Computed values

Calculations on CdBeTe2 (Cm) with r²SCAN+rVV10 yield a cadmium 4d occupation number per atom of 10, a Cd 4d-band center vs. VBM (occupied states) of -8.60 eV, a tellurium 5s occupation number per atom of 1.6, a Te 5s-band center vs. VBM (occupied states) of -11.22 eV, a tellurium 5p occupation number per atom of 4.6 and a Te 5p-band center vs. VBM (occupied states) of -2.57 eV.

Calculations on Zr3AsP2 (P63/mmc) with r²SCAN yield a phosphorus 3p occupation number per atom of 3.8 and an EF-referenced center of mass of the occupied P 3p partial DOS of -4.27 eV.

Calculations on AgNb2F11 (No. 72) with r²SCAN yield a silver 4d occupation number per atom of 9.9, an Ag 4d-band center vs. VBM (occupied states) of -0.29 eV, a niobium 4d occupation number per atom of 2.1, a Nb 4d-band center vs. VBM (occupied states) of -6.10 eV, a fluorine 2p occupation number per atom of 5.5 and a F 2p-band center vs. VBM (occupied states) of -4.39 eV.

Calculations on Ce2CoGe (No. 11) with r²SCAN yield a germanium 4s occupation number per atom of 1.3, an EF-referenced center of mass of the occupied Ge 4s partial DOS of -8.60 eV, a germanium 4p occupation number per atom of 2.9 and an EF-referenced center of mass of the occupied Ge 4p partial DOS of -2.46 eV.

Calculations on Sc2NiRh (No. 123) with r²SCAN yield a scandium 3d occupation number per atom of 1.9, an EF-referenced center of mass of the occupied Sc 3d partial DOS of -2.45 eV, a nickel 3d occupation number per atom of 8.9, an EF-referenced center of mass of the occupied Ni 3d partial DOS of -2.03 eV, a rhodium 4d occupation number per atom of 8.4 and an EF-referenced center of mass of the occupied Rh 4d partial DOS of -2.99 eV.

Calculations on FrAuSiS3 (No. 12) with r²SCAN+rVV10 yield a gold 5d occupation number per atom of 9.6, an Au 5d-band center vs. VBM (occupied states) of -2.95 eV, a silicon 3p occupation number per atom of 2.2, a sulfur 3p occupation number per atom of 4.7 and a S 3p-band center vs. VBM (occupied states) of -2.71 eV.

With r²SCAN, we obtain for Pd2CuGa6 (No. 164) a palladium 4d occupation number per atom of 9.2, an EF-referenced center of mass of the occupied Pd 4d partial DOS of -3.96 eV, a copper 3d occupation number per atom of 9.6, an EF-referenced center of mass of the occupied Cu 3d partial DOS of -3.96 eV, a gallium 4s occupation number per atom of 1.1 and an EF-referenced center of mass of the occupied Ga 4s partial DOS of -6.51 eV.

With r²SCAN, we obtain for TaNiRhZn (No. 216) a tantalum 5d occupation number per atom of 4.1, an EF-referenced center of mass of the occupied Ta 5d partial DOS of -3.27 eV, a nickel 3d occupation number per atom of 8.8, an EF-referenced center of mass of the occupied Ni 3d partial DOS of -2.58 eV, a rhodium 4d occupation number per atom of 8.4 and an EF-referenced center of mass of the occupied Rh 4d partial DOS of -3.48 eV.